Computed values

C<sub>7</sub>H<sub>7</sub>ClO<sub>2</sub>S (space group P2<sub>1</sub>/c, no. 14) | r2SCAN+rVV10 | field gradient Vzz (S): 17.0 ×10²¹ V/m² | field gradient's asymmetry (S): 0.69 | quadrupole coupling size (S): 28.5 MHz | highest NQR line (S): 15.3 MHz | field gradient Vzz (Cl): 34.8 ×10²¹ V/m² | field gradient's asymmetry (Cl): 0.02
KAcTeSe (space group R3m, no. 160) | r2SCAN+rVV10 | field gradient Vzz (K): -0.43 ×10²¹ V/m² | field gradient's asymmetry (K): 0.00 | quadrupole coupling size (K): 0.624 MHz | highest NQR line (K): 0.312 MHz | field gradient Vzz (Ac): 8.02 ×10²¹ V/m² | field gradient's asymmetry (Ac): 0.00
cesium thallium platinum oxide (Cs<sub>2</sub>Tl<sub>2</sub>PtO<sub>6</sub>) (space group C2/m, no. 12) | DFT (r2SCAN) | field gradient Vzz (Cs): -17.8 ×10²¹ V/m² | field gradient's asymmetry (Cs): 0.07 | quadrupole coupling size (Cs): 1.48 MHz | highest NQR line (Cs): 0.316 MHz | field gradient Vzz (Tl): 24.3 ×10²¹ V/m² | field gradient's asymmetry (Tl): 0.01
Ti<sub>5</sub>AgZn<sub>6</sub> intermetallic (space group Immm, no. 71) | DFT (r2SCAN) | field gradient Vzz (Ag): 4.88 ×10²¹ V/m² | field gradient's asymmetry (Ag): 0.32
barium gallium antimonide (Ba<sub>3</sub>Ga<sub>2</sub>Sb<sub>4</sub>) (space group C2/c, no. 15) | r2SCAN+rVV10 | field gradient Vzz (Ga): 1.17 ×10²¹ V/m² | field gradient's asymmetry (Ga): 0.77 | quadrupole coupling size (Ga): 4.83 MHz | highest NQR line (Ga): 2.64 MHz
Pt6In2H (space group Fm-3m) | DFT (r2SCAN) | field gradient Vzz (In): 0.00 ×10²¹ V/m² | field gradient Vzz (H): 0.00 ×10²¹ V/m²
C16 Zr<sub>2</sub>Ni | DFT (r2SCAN) | field gradient Vzz (Zr): -8.22 ×10²¹ V/m² | field gradient's asymmetry (Zr): 0.48 | quadrupole coupling size (Zr): 35.0 MHz | highest NQR line (Zr): 10.1 MHz | field gradient Vzz (Ni): -0.05 ×10²¹ V/m² | field gradient's asymmetry (Ni): 0.00
Zr3Rh4Zn (space group R-3m) | DFT (r2SCAN) | field gradient Vzz (Zn): 0.16 ×10²¹ V/m² | field gradient's asymmetry (Zn): 0.00 | quadrupole coupling size (Zn): 0.469 MHz | highest NQR line (Zn): 0.141 MHz
O1-NiO2 (space group P-3m1) | r2SCAN+U+rVV10 | field gradient Vzz (Ni): -2.05 ×10²¹ V/m² | field gradient's asymmetry (Ni): 0.00 | quadrupole coupling size (Ni): 8.03 MHz | highest NQR line (Ni): 4.01 MHz | field gradient Vzz (O): -4.03 ×10²¹ V/m² | field gradient's asymmetry (O): 0.00
ZnAl2Br8 (space group C2/m) | r2SCAN+rVV10 | field gradient Vzz (Zn): 3.17 ×10²¹ V/m² | field gradient's asymmetry (Zn): 0.03 | quadrupole coupling size (Zn): 9.35 MHz | highest NQR line (Zn): 2.81 MHz | field gradient Vzz (Al): -1.41 ×10²¹ V/m² | field gradient's asymmetry (Al): 0.78
MnHfTiO6 (space group P42nm) | r2SCAN+U | field gradient Vzz (Mn): 1.34 ×10²¹ V/m² | field gradient's asymmetry (Mn): 0.58 | quadrupole coupling size (Mn): 10.7 MHz | highest NQR line (Mn): 3.04 MHz | field gradient Vzz (Hf): 16.4 ×10²¹ V/m² | field gradient's asymmetry (Hf): 0.72
C<sub>12</sub>H<sub>7</sub>LaN<sub>2</sub>O<sub>7</sub> (space group Cc, no. 9) | r2SCAN+rVV10 | field gradient Vzz (La): -11.2 ×10²¹ V/m² | field gradient's asymmetry (La): 0.24 | quadrupole coupling size (La): 55.5 MHz | highest NQR line (La): 11.8 MHz
SrMgPdSn<sub>2</sub> intermetallic (space group P4/nmm, no. 129) | DFT (r2SCAN) | field gradient Vzz (Sr): 3.88 ×10²¹ V/m² | field gradient's asymmetry (Sr): 0.00 | quadrupole coupling size (Sr): 28.6 MHz | highest NQR line (Sr): 4.77 MHz | field gradient Vzz (Mg): -0.44 ×10²¹ V/m² | field gradient's asymmetry (Mg): 0.00
palladium scandium oxide (Pd<sub>2</sub>ScO<sub>4</sub>) (space group I4<sub>1</sub>/a, no. 88) | DFT (r2SCAN) | field gradient Vzz (Sc): 3.27 ×10²¹ V/m² | field gradient's asymmetry (Sc): 0.00 | quadrupole coupling size (Sc): 17.4 MHz | highest NQR line (Sc): 3.73 MHz | field gradient Vzz (O): -9.17 ×10²¹ V/m² | field gradient's asymmetry (O): 0.41
La3NbO7 (space group C2221) | DFT (r2SCAN) | field gradient Vzz (Nb): 9.99 ×10²¹ V/m² | field gradient's asymmetry (Nb): 0.42 | quadrupole coupling size (Nb): 77.3 MHz | highest NQR line (Nb): 12.7 MHz
La5Si2Sb2 (space group Cmce) | r2SCAN+rVV10 | field gradient Vzz (Si): 3.23 ×10²¹ V/m² | field gradient's asymmetry (Si): 0.08 | field gradient Vzz (Sb): 4.60 ×10²¹ V/m² | field gradient's asymmetry (Sb): 0.33 | quadrupole coupling size (Sb): 60.4 MHz | highest NQR line (Sb): 17.7 MHz
Sc4FeTe (space group C2/c) | DFT (r2SCAN) | field gradient Vzz (Fe): -2.12 ×10²¹ V/m² | field gradient's asymmetry (Fe): 0.19 | field gradient Vzz (Te): -8.38 ×10²¹ V/m² | field gradient's asymmetry (Te): 0.66
calcium rhodium tin germanide (Ca<sub>2</sub>Rh<sub>4</sub>SnGe<sub>3</sub>) (space group P-4m2, no. 115) | DFT (r2SCAN) | field gradient Vzz (Ca): 1.00 ×10²¹ V/m² | field gradient's asymmetry (Ca): 0.27 | quadrupole coupling size (Ca): 0.990 MHz | highest NQR line (Ca): 0.211 MHz | field gradient Vzz (Sn): -13.0 ×10²¹ V/m² | field gradient's asymmetry (Sn): 0.00
Pd3AgB (space group Pm-3m) | DFT (r2SCAN) | field gradient Vzz (Pd): 0.62 ×10²¹ V/m² | field gradient's asymmetry (Pd): 0.00 | quadrupole coupling size (Pd): 9.96 MHz | highest NQR line (Pd): 2.99 MHz | field gradient Vzz (Ag): 0.00 ×10²¹ V/m² | field gradient Vzz (B): 0.00 ×10²¹ V/m²
RbBCl<sub>3</sub> (space group Pnnm, no. 58) | r2SCAN+rVV10 | field gradient Vzz (Rb): 1.47 ×10²¹ V/m² | field gradient's asymmetry (Rb): 0.55 | quadrupole coupling size (Rb): 4.75 MHz | highest NQR line (Rb): 2.49 MHz | field gradient Vzz (B): -2.50 ×10²¹ V/m² | field gradient's asymmetry (B): 0.00
YbMoO4Cl (space group P-1) | DFT (r2SCAN) | field gradient Vzz (Mo): 3.31 ×10²¹ V/m² | field gradient's asymmetry (Mo): 0.74 | quadrupole coupling size (Mo): 1.76 MHz | highest NQR line (Mo): 0.487 MHz | field gradient Vzz (Cl): -4.62 ×10²¹ V/m² | field gradient's asymmetry (Cl): 0.67
NbB<sub>5</sub>O<sub>10</sub> (space group P2<sub>1</sub>/c, no. 14) | DFT (r2SCAN) | field gradient Vzz (Nb): 1.53 ×10²¹ V/m² | field gradient's asymmetry (Nb): 0.51 | quadrupole coupling size (Nb): 11.8 MHz | highest NQR line (Nb): 1.93 MHz
zirconium silicide (ZrSi<sub>64</sub>) (space group P-43m, no. 215) | DFT (r2SCAN) | field gradient Vzz (Zr): 0.00 ×10²¹ V/m²
KScCu2P2 (space group P-3m1) | DFT (r2SCAN) | field gradient Vzz (K): -2.67 ×10²¹ V/m² | field gradient's asymmetry (K): 0.00 | quadrupole coupling size (K): 3.89 MHz | highest NQR line (K): 1.94 MHz | field gradient Vzz (Sc): 0.18 ×10²¹ V/m² | field gradient's asymmetry (Sc): 0.00